r2SCAN+U run on Ir1 Ni1 O6 Pd1 (P-31c) finished: unit cell volume (18 atoms) = 191.3 Å³
DFT (r2SCAN) run on K1 Nb3 O12 Se2 (Pbcm) finished: unit cell volume (Z = 4) = 1026 Å³
DFT (PBE) run on rutile FeF2 (P42/mnm) finished: volume of the conventional unit cell = 75.00 Å³, number of atoms in the cell = 6, volume per atom = 12.50 Å³
DFT (r2SCAN) run on Ti5Ga (Cmmm) finished: volume of the conventional unit cell = 198.7 Å³, number of atoms in the cell = 12